When ordered In0.5Sc0.5N [P-4m2, No. 115] is calculated with PET-MAD-S 1.6+D3(BJ) (machine-learned potential), the unit cell volume (4 atoms) is 59.86 Å³ and the volume per atom is 14.96 Å³.
When HfNiCuAl [P-3m1] is calculated with PBEsol, the unit cell volume (8 atoms) is 115.4 Å³.
When Ag3As [Pmmn] is calculated with HSE12, the unit cell volume is 143.8 Å³ and the number of atoms in the cell is 8.
We ran r2SCAN on Ir2Cu [P-3m1, No. 164] and found that its unit cell volume (Z = 1) is 40.47 Å³.
We ran r2SCAN on K4NaMg3F12 [Im-3m] and found that its unit cell volume (40 atoms) is 536.4 Å³.
We ran r2SCAN+rVV10 on 3R-tantalum carbosulfide and found that its unit cell volume (hexagonal axes, Z = 3) is 237.4 Å³ and its volume per atom is 15.83 Å³.
We ran HSE06 on ZnInCd3 [Cm, No. 8] and found that its unit cell volume is 236.7 Å³ and its number of atoms in the cell is 10.
We ran HSE06 on Ag2In2Se3Te [C2, No. 5] and found that its unit cell volume is 475.0 Å³ and its number of formula units Z is 2.
We ran SevenNet-l3i5 (machine-learned potential) on Fe2Al [I4/mmm, No. 139] and found that its unit cell volume (6 atoms) is 73.71 Å³.
When LiB2H7 [P4_122, No. 91] is calculated with r2SCAN, the unit cell volume (40 atoms) is 354.8 Å³.
When SrCaLaBiO6 [Pc, No. 7] is calculated with r2SCAN+rVV10, the unit cell volume is 294.8 Å³ and the number of atoms in the cell is 20.
We ran PBEsol on boron antimonide [Pm-3m, No. 221] and found that its unit cell volume (2 atoms) is 32.31 Å³.